Calculated properties

With r²SCAN, we obtain for tetragonal BaLaPd4Ge2Si2 [P4/mmm] a unit-cell volume (10 atoms) of 200.9 Å³ and a volume per atom of 20.09 Å³.
Calculations on FeTa4Te4 [Pbam] with r²SCAN+rVV10 yield a unit cell volume of 941.0 Å³ and a number of atoms in the cell of 36.
With PBEsol, we obtain for monoclinic Zn2Sb2O7 [C2/c] a unit cell volume (Z = 4) of 627.8 Å³.
With PBE, we obtain for hexagonal HfMoSi [P-62m] a unit cell volume of 149.5 Å³ and a number of formula units Z of 3.